PET-MAD-S 1.6 (machine-learned potential) gives CsPb$_4$As$_3$ in P4/mmm (remark: doubtful: it relaxed to a cell whose proportions differ from the given one's by over 8%) a cell volume V of 278.7 Å³, a number of formula units Z of 1 and a volume per atom of 34.83 Å³.
GGA-PBE predicts that LaIrSi in P2$_1$3 has a conventional cell volume (12 atoms) of 265.7 Å³.
DFT-LDA gives CaCuO$_2$ in P4/mmm a cell volume V (4 atoms) of 44.04 Å³.
r²SCAN predicts that KAu$_3$Cd$_2$ in P6/mmm has a unit-cell volume of 137.9 Å³ and a number of formula units Z of 1.
TPSS predicts that ScAgS$_2$ in P3m1 has a unit cell volume (4 atoms) of 84.09 Å³.
PET-OMAD-S (machine-learned potential) predicts that Ru$_4$RhAl$_5$ in P4/mmm has a volume of the unit cell (10 atoms) of 131.3 Å³ and a volume per atom of 13.13 Å³.
DFT-LDA predicts that Ru2Ge in P-62m has a unit cell volume of 124.1 Å³, a number of atoms in the cell of 9 and a volume per atom of 13.79 Å³.
GGA-PBEsol gives KMgCuSe$_2$ in P2/c a unit-cell volume (Z = 2) of 255.1 Å³.